First-principles data

r2SCAN meta-GGA gives BaZnAl2S5 [Pna21, no. 33] a cell volume of 869.0 Å³ and a number of formula units Z of 4.